Formula, Space group, System, Functional, Remark, Result
Co3Fe2Si, "P-3m1, No. 164", -, HSEsol, -, lowest ω_opt(Γ) (< 0 if imaginary) 215.5 1/cm
CrF3, "Fd-3m, No. 227", -, r²SCAN+U, -, net magnetization 0.00 Bohr magnetons per atom
AgAu3, "Pmm2, No. 25", -, DFT (LDA), doubtful: it includes the strain energy of another functional's geometry, formation energy per atom 0.00 eV/atom
Ge4La2MgRh3, "P-4m2, No. 115", -, DFT-r2SCAN, -, product of resistivity and electron mean free path along the least favourable axis 37.6 ×10⁻¹⁶ Ω m²
CoLa12Ni6, "Im-3, No. 204", "j: 0.3, double counting: fixed, bands: pbesol, kelvin: 600", "PBEsol+DMFT at 600 K with J = 0.3 eV and a fixed double counting, paramagnetic", -, paramagnetic DMFT band gap 0.0 eV; DMFT mass renormalization 1.13; electronic specific heat coefficient γ per formula unit from dynamical mean-field theory 45.6 mJ/(mol K²); largest PM-state long-lived site magnetic moment along one axis calculated with DMFT 0.53 μ_B; maximum instantaneous local moment along a single axis (DMFT) 1.44 μ_B
Ag2La2Sr, "P4/mbm, No. 127", -, DFT-r2SCAN, -, ε_2 at 3 eV excluding the intraband (Drude) term 6.4; ε_2 at 5 eV excluding the intraband (Drude) term 4.3
K2MgSn, "P63/mmc, No. 194", -, G₀W₀@HSE06 with spin-orbit coupling, -, "E_inv (G0W0, negative for inverted bands) 0.07 eV; energy margin of the topological classification (G0W0) 0.07 eV; lasting inversion energy from one-shot GW 0.07 eV"
"amorphous Ge–Te–Se (22 at.% Ge, 23 at.% Te and 55 at.% Se)", -, -, r²SCAN+rVV10, a learned potential made the glass, harmonic lattice specific heat C_V at 500 K 0.276 J/(g K); harmonic lattice specific heat C_V at 600 K 0.277 J/(g K)
AsCd2P3Si2, "C2, No. 5", same cell size and shape as Cd2Ge2AsP3, DFT-HSE06, -, theoretical minimum direct band gap 2.025 eV
YTa2Fe9, R-3m, -, r²SCAN with spin–orbit coupling, -, orbital magnetic moment of yttrium with spins along c -0.002 μ_B; orbital magnetic moment of tantalum with spins along c -0.045 μ_B; orbital moment per Ta atom (M ∥ a) -0.044 μ_B
LiTl2PaS4, P2/m, -, r²SCAN+rVV10, -, elastic shear modulus 22.4 GPa; Young's modulus 57.3 GPa; transverse contraction ratio 0.28; mass per unit volume 6.55 g/cm3; bulk modulus 41.4 GPa; universal anisotropy index (5G_V/G_R + K_V/K_R − 6) 0.83
amorphous SnZnWOx (Sn:Zn:W = 52:35:13), -, -, r²SCAN+rVV10, a learned potential made the glass; this method failed its lab check; its conductivities tend to be low, thermal conductivity at 300 K from Allen-Feldman theory 0.775 W/(m K); heat diffusivity at 300 K 0.307 mm²/s
Fe4Pd5V, "P4/mmm, No. 123", -, DFT-r2SCAN, -, mean atoms-in-molecules (AIM) basin volume for V 10.5 Å3; mean atoms-in-molecules (AIM) basin volume for Fe 11.2 Å3; mean atoms-in-molecules (AIM) basin volume for Pd 16.4 Å3
O12Sr4Ta3V, "Im-3m, No. 229", -, r²SCAN+U, -, density of states at the Fermi energy 0.13 per eV per atom
F2La3NbO4Se2, "Pnma, No. 62", "oxygen vacancy, 4c position, (x, y, z) = (0.28, 0.25, 0.4)", r²SCAN with HSE06 band edges, "further charges may be stable; By its imaginary polar vibration the perfect crystal would distort at 0 K, and these numbers are for the undistorted form", E(2+/+) - E_VBM 1.47 eV; E_CBM - E(2+/+) 1.19 eV; E(+/0) - E_VBM 1.89 eV; E_CBM - E(+/0) 0.77 eV
Ba3Sn2, P4/mbm, -, DFT-r2SCAN, -, mass per unit volume 4.99 g/cm3; E_compound − E_competing phases 93 meV/atom; energy of cohesion 3.22 eV/atom; N(E_F) 1.00 per eV per atom